According to r2SCAN+rVV10 and PBEsol+U, ZnMnIn4S8 [Cm] (remark: signs depend on the cell's orientation) has a piezoelectric strain coefficient d31 of -0.7 pC/N, a piezoelectric strain coefficient d32 of -1.0 pC/N, a piezoelectric strain coefficient d33 of 1.2 pC/N and a piezoelectric strain coefficient d35 of 1.7 pC/N.

According to DFT-r2SCAN, Li2Si2O5 [Ccc2] (remark: signs depend on the cell's orientation) has a piezoelectric strain coefficient d15 of 2.9 pC/N, a piezoelectric strain coefficient d24 of 3.5 pC/N, a piezoelectric strain coefficient d31 of 4.0 pC/N, a piezoelectric strain coefficient d32 of 1.5 pC/N and a piezoelectric strain coefficient d33 of -5.7 pC/N.

At the DFT-r2SCAN level, Ca4SmO(BO3)3 [Cm] (remark: signs depend on the cell's orientation) shows a piezoelectric strain coefficient d31 of 3.1 pC/N, a piezoelectric strain coefficient d32 of 3.2 pC/N, a piezoelectric strain coefficient d33 of -3.8 pC/N and a piezoelectric strain coefficient d35 of -0.7 pC/N.

At the DFT-r2SCAN level, čejkaite (Na4UO2(CO3)3) [Cc] (remark: signs depend on the cell's orientation) shows a piezoelectric strain coefficient d11 of 2.6 pC/N, a piezoelectric strain coefficient d12 of -2.5 pC/N, a piezoelectric strain coefficient d13 of -0.1 pC/N, a piezoelectric strain coefficient d15 of -3.2 pC/N, a piezoelectric strain coefficient d24 of 2.8 pC/N and a piezoelectric strain coefficient d26 of -6.4 pC/N.